DFT results

r²SCAN+rVV10 gives C8H8O2 (space group P-1) a bulk modulus divided by modulus of rigidity of 2.12, a compressional wave velocity of 3.99 km s⁻¹, a transverse sound velocity of 2.15 km s⁻¹, a mean sound velocity vm of 2.40 km s⁻¹, a characteristic Debye temperature Θ of 345 K and a theoretical minimum κL of 1.1 W m-1 K-1.
r²SCAN+rVV10 gives a-Al0.5Si0.25Y0.25O1.63 (remark: a learned potential made the glass) a density of 3.458 g/cc, a modulus of elasticity of 102.418 GPa, a mean cationic coordination number ⟨CN⟩ of 4.786, an average bond distance of 1.937 Å and a formation energy of -3.306 eV/atom.
DD-RSH-CAM gives the point defect Ca_Sn in rutile stannic oxide a (-/2-) defect level above the top of the valence band of 2.47 eV and a (-/2-) defect level below the bottom of the conduction band of 1.68 eV.
GGA-PBEsol gives the neutral point defect V_Al (next to 3 As and 1 P) in Al3In2PAs4 (space group R3m) (cell size N_atoms = 40) a maximum site-projected spin moment of 0.290 μ_B.
r²SCAN with HSE06 band edges gives TiSi2 on a Si(001) substrate, with segregated N (remark: this method failed its lab check) a φBn of 0.45 eV and a φBp of 0.67 eV.
r²SCAN+rVV10 predicts that C11H15NO (space group P-1) has a formation enthalpy of -0.18 eV/atom.
r²SCAN predicts that Ba2AgGa4Ge3 (space group P-4m2) has a partial DOS of Ba 5d states at EF per eV and Ba atom of 0.39, a partial DOS of Ag 4d states at EF per eV and Ag atom of 0.061, a partial DOS of Ga 4s states at EF per eV and Ga atom of 0.11, a partial DOS of Ga 4p states at EF per eV and Ga atom of 0.30, a partial DOS of Ge 4s states at EF per eV and Ge atom of 0.073 and a partial DOS of Ge 4p states at EF per eV and Ge atom of 0.24.
r²SCAN gives the (011) surface of PtRh3Ge4 (space group Pm) (terminated by 2 Ge over RhPt) a work function Φ of 4.44 eV.
r²SCAN predicts that Li2NaAsS4 (space group I-42m) has a S-site Vzz of 22.2 ×10²¹ V/m², a ηQ(S) of 0.01, a magnitude of e²qQ/h at the S site of 37.2 MHz and a highest zero-field quadrupole resonance frequency of the S nuclei of 18.6 MHz.
PET-MAD-S 1.6 (machine-learned potential) gives ZnHg3S2Se2 (space group P3m1) (uniaxial strain ∥ [1-100]: +0.5%) an atomic volume of 26.2 Å^3/atom.
r²SCAN+rVV10 predicts that Cu(001)/aluminium diboride-structured ScB2(10−11) has an ideal work of separation (W_sep) of 3.07 J/m^2, a work of adhesion Wad (at most 2γ_metal) of 3.07 J/m^2, an equilibrium wetting angle θeq of 59 ° and an equilibrium interfacial distance d0 of 1.70 Å.
r²SCAN predicts that Li3InV2O8 (space group R3) has an energy relative to competing phases of 50 meV/atom.
HSE06 with r²SCAN's spin-orbit shift predicts that a vertical GeI2/In2Se3-up heterostructure of monolayers has a calculated band gap Eg of the bottom layer of 1.50 eV and a calculated band gap Eg of the top layer of 2.66 eV.
r²SCAN predicts that barium hexafluorostannate (space group R-3) has an rms atomic displacement of barium per Cartesian direction at 0 K of 0.039 Å, an rms atomic displacement of tin per Cartesian direction at 0 K of 0.035 Å and an rms atomic displacement of fluorine per Cartesian direction at 0 K of 0.067 Å.
a learned potential, on slabs that it relaxed and DFT didn't predicts that W16Ta2LiKSe6S30 (space group P-3m1) has a ⟨γ⟩_Wulff (MLIP-relaxed slabs, not DFT-relaxed) of 0.39 J/m^2, a relative area of the predominant {hkl} family on the equilibrium crystal shape (ECS), from MLIP-optimized slabs without DFT reoptimization of 79 %, a flatness of the Wulff polyhedron based on surface slabs relaxed only with a machine-learned force field of 8.52, a Wulff shape elongation (MLIP-relaxed slabs, no DFT relaxation) of 1 and a Wulff shape sphericity (MLIP-relaxed slabs, no DFT relaxation) of 0.49.
HSE gives the (100) surface of Zn4P6N12Te (space group I-43m) (terminated by half a plane of P over 2 Zn, from the bulk band edges) an E_vac − E_VBM of 6.89 eV.
Boltzmann equation in r²SCAN predicts that defect chalcopyrite cadmium thiogallate (space group I-4) (temperature: 300) has an average lattice thermal conductivity at room temperature (r2SCAN) of 7.58 W m-1 K-1, a r2SCAN BTE phonon thermal conductivity κph in the direction of poorest heat conduction at room temperature of 7.47 W m-1 K-1, a ratio of κL in the most conductive direction to that in the least conductive at room temperature (Boltzmann transport, r²SCAN) of 1.04, a mean fractional phonon linewidth at room temperature from r²SCAN Boltzmann transport calculations of 1.00 % and a proportion of κL due to wave-like phonon tunnelling at room temperature (Boltzmann equation, r2SCAN) of 1.00 %.
r²SCAN gives Hf2Se3 (space group C2/m) a real part of the dielectric function at 633 nm of -0.61 and an ε″(633 nm) of 4.9.
r²SCAN+rVV10 predicts that Te2Se (space group P63/mmc) has an ε″ (interband, 0.5 eV) of 207, an ε″ (interband, 0.75 eV) of 243, an ε″ (interband, 1 eV) of 127, an ε″ (interband, 1.25 eV) of 73, an ε″ (interband, 1.5 eV) of 46 and an ε″ (interband, 2 eV) of 20.
r²SCAN gives GaZr4C2As (space group P-6m2) a shear modulus of elasticity of 93.2 GPa, a modulus of elasticity of 231 GPa, a ν of 0.24, a density of 6.61 g/cc, a hydrostatic bulk modulus of 148 GPa and a universal anisotropy index (5G_V/GR + KV/KR − 6) of 0.08.
r²SCAN+rVV10 predicts that the (001) surface of C8H12Cu2O8P2 (space group P21/c) (ending in H (out of H2P) over H (out of HO), HO, half a plane of C, O (out of HO), HP (out of H2P) and CH) has an atom-projected moment m of the Cu atoms closest to the surface of 0.67 μ_B.
r²SCAN predicts that InSrF5 (space group C2/c) has an electron effective mass along a direction 20° from [101] of 0.54 m_0, an electron effective mass along a direction 6° from [10−1] of 0.56 m_0 and a me* along b of 0.64 m_0.
r²SCAN with spin–orbit coupling gives Cs2Pd3Se4 (space group Fmmm) (remark: The undoped crystal's own electrons and holes change the coefficient by 10 μV/K or more up to 10¹⁸ per cm³ at 900 K, and the second set's often at heavier doping and lower temperature too. Those values hang on the gap, and on giving electrons and holes the same relaxation time. r2SCAN usually makes a gap too narrow. HSE06 gives these bands a gap of 1.80 eV) a ratio of electrical conductivity to relaxation time at 600 K without doping of 0.00013 ×10¹⁸ per Ω m s and a ratio of electrical conductivity to relaxation time at 900 K without doping of 0.010 ×10¹⁸ per Ω m s.
HSE predicts that Au3Sm3Sb4 (space group I-43d) (remark: 4f levels left out) has a calculated Eg^dir of 1.09 eV, a calculated electronic band gap Eg with SOC included of 0.81 eV and a calculated minimum vertical band gap in the presence of SOC of 0.96 eV.
HSE gives MnBPO6H2 (space group P3221) a largest sphere-integrated Mn moment magnitude of 4.33 μ_B.
PBEsol+D3 predicts that the (11-20) surface of CsO3Br (space group R3m) (16.1 Å film) has a calculated Eg of 4.46 eV.
HSE gives BeZnCuAg3Si2Se7S (space group P1) a calculated Eg of 2.26 eV.
r²SCAN0 gives H-type lanthanum disilicate (space group P-1) a static dielectric constant of 12.9.
r²SCAN+rVV10 predicts that MoHfSe3Te (space group Pm) has a magnetic moment of 0.34 μB per atom.
r²SCAN+rVV10 predicts that In2Ba3As4 (space group Pnnm) has an In-site Vzz of -4.24 ×10²¹ V/m², a ηQ(In) of 0.45, a magnitude of e²qQ/h at the In site of 79.1 MHz and a highest zero-field quadrupole resonance frequency of the In nuclei of 13.0 MHz.
r²SCAN+U+rVV10 predicts that Sr2CuF6 (space group Cmce) has a density of 4.44 g/cc and an energy relative to competing phases of 3 meV/atom. Experiment gives Sr2CuF6 (P-4b2) a density of 4.29 g/cm³ (powder, direct density measurement).
PET-MAD-S 1.6 (machine-learned potential) predicts that CuCd2Ti6 (space group Fmmm) has a lowest zone-center optical phonon frequency (negative if imaginary) of 76.58 cm^-1.